PET-OMAD-S (machine-learned potential) run on Ga₃AlAg₄S₈ [C2] finished: unit cell volume (32 atoms) = 668.3 Å³, volume per atom = 20.88 Å³
PET-MAD-S 1.6 (machine-learned potential) run on CrP [P6₃/mmc] finished: conventional cell volume = 48.28 Å³, number of atoms in the cell = 4